DFT results

Compound & Symmetry & System & Functional & Remark & Result & lab value \\
\hline
MnFe₃S₄ & P-43m & - & DFT (r2SCAN) & - & average spin moment m_s per Mn site including the moments it induces 3.63 Bohr magnetons; average spin moment m_s per Fe site including the moments it induces 3.51 Bohr magnetons & - \\
Ca₃Ga₂Si₃O₁₂ & Ia-3d & - & DFT (r2SCAN) & - & theoretical band gap 5.29 eV & - \\
orthorhombic CsPbBr₃ & - & - & r2SCAN+rVV10 & - & B/G 2.74; longitudinal speed of sound 2.42 km s⁻¹; S-wave velocity V_S 1.20 km s⁻¹; mean sound velocity v_m 1.35 km s⁻¹; Θ_D 118 K; minimum lattice contribution to the thermal conductivity 0.23 W m-1 K-1 & - \\
glassy titanium niobium oxide (Nb/(Ti+Nb) = 0.11) & - & - & r2SCAN+rVV10 & a learned potential made the glass & harmonic lattice specific heat C_V at 100 K 0.237 J/(g K); harmonic lattice specific heat C_V at 150 K 0.381 J/(g K); harmonic lattice specific heat C_V at 200 K 0.496 J/(g K); harmonic lattice specific heat C_V at 250 K 0.583 J/(g K); harmonic lattice specific heat C_V at 300 K 0.648 J/(g K); harmonic lattice specific heat C_V at 400 K 0.731 J/(g K) & - \\
high-temperature La₂WO₆ & - & Zr_La, Wyckoff position 2a at (0, 0.04, 0), chemical potentials most favourable to the defect & r2SCAN with HSE06 band edges & further charges may be stable & energy of defect formation with the Fermi level at the gap centre -0.73 eV & - \\
Ba₂Ca₃Sb₄ & P2₁/c & - & r2SCAN+rVV10 & - & effective hole mass parallel to b 0.48 m_0; effective hole mass along the crystallographic c axis 0.74 m_0; m_h* normal to the bc plane 3.5 m_0 & - \\
ordered W₀.₅Mo₀.₅Te₂ & R3m & - & r2SCAN+rVV10 & - & lowest zone-center optical phonon frequency (negative if imaginary) 20.18 cm-1 & - \\
ordered SnSe₀.₂S₀.₈ & C2/m & p-type transport & HSE06 + spin-orbit coupling & - & 900 K Seebeck coefficient when doped to 1e+18 carriers per cubic centimeter -11 μV K⁻¹; 900 K Seebeck coefficient when doped to 1e+19 carriers per cubic centimeter 15 μV K⁻¹; 900 K Seebeck coefficient when doped to 1e+20 carriers per cubic centimeter 131 μV K⁻¹; 900 K Seebeck coefficient when doped to 1e+21 carriers per cubic centimeter 74 μV K⁻¹ & - \\
Mg3WRh4 & P4/mmm & - & DFT (r2SCAN) & - & L* value 79; CIELAB red-green coordinate a* 1; CIELAB b* 5; CIELAB chroma C* 5 & - \\
Ca₄Bi₁.₄₆₇As₀.₅₃₃O & I4/mmm & randomly substituted solid solution & hybrid DFT (HSE06) & - & theoretical band gap with SOC 1.12 eV; theoretical E_g (direct) 1.82 eV; theoretical band-gap bowing -0.02 eV; optical bowing coefficient including spin–orbit interaction 0.17 eV & - \\
Dy(OH)₂Cl & P2₁/m & electron transport & r2SCAN + spin-orbit coupling & - & maximum PF/τ at 300 K 4.3 ×10¹⁰ W/(m K² s); maximum PF/τ at 600 K 12 ×10¹⁰ W/(m K² s); maximum PF/τ at 900 K 22 ×10¹⁰ W/(m K² s) & - \\
Ni₃Co₃Ga₂ & Pmmm & biaxially strained by +1.2% in the (001) plane & hybrid DFT (HSE06) & doubtful: it relaxed to a cell whose proportions differ from the given one's by over 8% & theoretical band gap 0.00 eV & - \\
K₄YU₃S₈ & R-3m & - & r2SCAN+rVV10 & - & average Bader charge of K 0.80 e; average Bader charge of Y 2.01 e; average Bader charge of U 1.92 e; average Bader charge of S -1.37 e & - \\
CeRh2 & Fd-3m & - & DFT (r2SCAN) & - & unscreened free-electron (Drude) plasma energy 2.88 eV; lowest plasmon energy ħω_pl 10.19 eV; LSPR quality factor −ε′/ε″ (λ = 633 nm) 0.22; solar absorptance of an opaque sample 35 %; light transmittance τ_v of a 10 nm layer 16 %; interband ε_2 averaged over 800–2500 nm 63 & - \\
HfZrNiCo & F-43m & keeping the HfZrRuCo lattice & DFT (PBEsol) & - & second-order elastic constant C12 101.3 GPa; second-order elastic constant C44 38.36 GPa; largest local spin magnetic moment μ_spin 0.540 Bohr magnetons; Poisson's ratio (Voigt–Reuss–Hill average) 0.363; longitudinal sound speed in the polycrystalline material 4.218 km s⁻¹; shear sound speed (polycrystalline) 1.956 km s⁻¹ & - \\
SrCuInS₃ & P2₁/m & - & HSE06 + spin-orbit coupling & - & Seebeck coefficient S of the undoped material in its most conductive direction at 900 K -111 μV K⁻¹; Seebeck coefficient S of the undoped material at 900 K along the axis of second-highest conductivity -1001 μV K⁻¹; intrinsic thermopower along the third most conductive direction at 900 K -968 μV K⁻¹ & - \\
Cu₂Cr₃SbSe₈ & R-3m & - & DFT (r2SCAN) & - & a-axis length 7.419 Å; lattice parameter c 18.58 Å & - \\
cubic ZnIn2S4 & Fd-3m & (100) surface, ending in half a plane of Zn over In2S4, from the bulk band edges & hybrid DFT (HSE06) & - & surface electron affinity 4.38 eV & - \\
SnO2-terminated barium stannate (001) (cubic perovskite type)/platinum(001) interface & - & - & r2SCAN+rVV10 & this method failed a lab check: a work of adhesion's change between two substrates & work of separation 1.97 J m⁻²; work of adhesion (lesser of the work of separation and twice the metal surface energy) 1.97 J m⁻²; θ_c 102 deg & - \\
Ni₂TiIn & Fm-3m & - & hybrid DFT (HSE06) & - & a-axis length 6.064 Å & a = 6.099 Å (Cu2MnAl type) \\
HgCd₂Se₂S & Cmc2₁ & - & hybrid DFT (HSE06) & - & theoretical E_g (direct) 1.15 eV; mass per unit volume 6.09 g/cm^3; E_hull (compound itself excluded from the hull) 20 meV per atom & - \\
Sr₈BiSb₃Se₂ & C2 & carriers: both & HSE06 with spin-orbit coupling where it matters, averaged at 300 K & - & average effective mass of holes with the HSE06 hybrid functional 0.39 m_0 & - \\
CaZn₂P₂(0001) with a Ca₃SiO(110) overlayer & - & - & r2SCAN+rVV10 with HSE06 band edges & - & valence-band edge of Ca₃SiO above that of CaZn₂P₂ 0.99 eV; conduction-band edge of Ca₃SiO above that of CaZn₂P₂ 0.05 eV & - \\
ZrAs₂Te & Pm & - & r2SCAN+rVV10 & - & ΔH_f -0.68 eV/atom & - \\